According to HSE, Pd4Si3Ge (space group Pm) has a unit cell volume of 119.6 Å³ and a number of formula units Z of 1. At the PET-MAD-S 1.6 (machine-learned potential) level, intermetallic ScCd2 (space group P6/mmm) shows a cell volume of 64.07 Å³, a number of formula units Z of 1 and a volume per atom of 21.36 Å³. At the GGA-PBEsol level, intermetallic Ni2Cu3 (space group C2/m) shows a unit cell volume of 108.7 Å³ and a number of formula units Z of 2. At the r²SCAN level, BAlSb2 (space group Cm) shows a conventional cell volume of 160.1 Å³, a number of formula units Z of 2 and a volume per atom of 20.01 Å³. At the GFN1-xTB (tight binding) level, 1T-niobium disulfide shows a unit cell volume of 45.92 Å³, a number of atoms in the cell of 3 and a volume per atom of 15.31 Å³. According to r²SCAN, β-RuTa has a unit-cell volume (Z = 1) of 31.54 Å³ and a volume per atom of 15.77 Å³. According to r2SCAN+rVV10, PbCdSnBr6 (space group P42nm) has a cell volume of 615.1 Å³ and a number of formula units Z of 2. At the r²SCAN level, lithium hydroxide (space group P4/nmm) shows a cell volume of 52.74 Å³ and a number of formula units Z of 2. According to GGA-PBEsol, AlGa3S4Te2 (space group Cm) has a cell volume V of 502.5 Å³ and a number of atoms in the cell of 20. According to HSEsol, Ba31CaTi7SiN32 (space group P1) has a unit cell volume of 1445 Å³ and a number of atoms in the cell of 72. According to GGA-PBE, CoGeSb (space group Pbca) has a unit cell volume of 429.8 Å³ and a number of atoms in the cell of 24. At the r²SCAN level, ordered Zr0.5Ti0.5N (space group Pmmn) shows a unit cell volume (8 atoms) of 86.96 Å³. At the DFT-LDA level, scandium tantalate (space group Cmc2_1) shows a cell volume of 292.7 Å³ and a number of atoms in the cell of 24. At the SevenNet-0 (machine-learned potential) level, Zr6Cr3Ir2Pd (space group Cmmm) shows a conventional cell volume of 420.3 Å³ and a number of formula units Z of 2. At the GGA-PBEsol level, intermetallic HfPtCuIn (space group F-43m) shows a cell volume (Z = 4) of 267.1 Å³. At the GGA-PBEsol level, V4ZnCuC2 (space group P-6m2) shows a unit-cell volume (Z = 1) of 90.98 Å³ and a volume per atom of 11.37 Å³.